DFT results

According to r2SCAN meta-GGA, tetragonal Ca$_3$H$_3$Cl in P4/nmm has a unit cell volume (14 atoms) of 268.0 Å³.